First-principles data

CaZr4S8 [R-3m] | r²SCAN+rVV10 | volume of the unit cell (hexagonal axes, Z = 3): 902.8 Å³
monoclinic Nb5Ir [#10] | r2SCAN meta-GGA | volume of the unit cell: 103.3 Å³ | number of atoms in the cell: 6
CsCl-type CoSi [Pm-3m] | DFT (PBEsol) | volume of the unit cell (Z = 1): 20.86 Å³ | volume per atom: 10.43 Å³
tetragonal CO2 [#136] | rVV10 (remark: doubtful: two programs disagree under rVV10) | volume of the unit cell (6 atoms): 83.75 Å³ | volume per atom: 13.96 Å³
Ta3MoWC5 [Imm2] | revPBE | volume of the unit cell (Z = 2): 220.3 Å³
tetragonal Pb2CuMgO4 [#123] | MACE-MPA-0 (machine-learned potential) | volume of the unit cell: 133.0 Å³ | number of atoms in the cell: 8
orthorhombic SmCrO3 | SCAN | volume of the unit cell: 224.4 Å³ | number of atoms in the cell: 20
Ti2GaC MAX phase [#194] | PET-MAD-S 1.6 (machine-learned potential) | volume of the unit cell: 109.1 Å³ | number of formula units Z: 2
tetragonal Nb2CoCu [#139] | PET-OMat-S (machine-learned potential) | volume of the unit cell: 236.2 Å³ | number of formula units Z: 4
rhombohedral MgSn2As2 [#166] | r2SCAN meta-GGA | volume of the unit cell (hexagonal axes, Z = 3): 361.6 Å³
monoclinic CsGa2 [#11] | r²SCAN+rVV10 | volume of the unit cell (6 atoms): 182.4 Å³
orthorhombic CuSbSe [#62] | MACE-MPA-0 (machine-learned potential) | volume of the unit cell (12 atoms): 309.0 Å³ | volume per atom: 25.75 Å³